Calculated properties

crystal; space group; functional; formation enthalpy [eV per atom]
rhombohedral LiIn₂VCl₆; R3̄m, no. 166; r2SCAN+U; -1.39